{"formula": "ThAc2CaAs4", "sg": "P4/mmm, no. 123", "xc": "DFT-r2SCAN", "enthalpy of formation [eV/atom]": -1.6}
{"formula": "NiAs-type ScTe", "sg": "P63/mmc, no. 194", "case": "uniaxial strain ∥ [0001]: -1.2%", "xc": "DFT-PBEsol", "lowest zone-center optical phonon frequency (negative if imaginary) [cm^-1]": 121.4, "phonon-induced electrical resistivity parallel to the basal plane at 300 K [μΩ-cm]": 59.06, "phonon contribution to the c-axis resistivity at 300 K [μΩ-cm]": 33.90, "EPC constant λ": 0.365, "electron mean free path at 300 K [nm]": 4.204}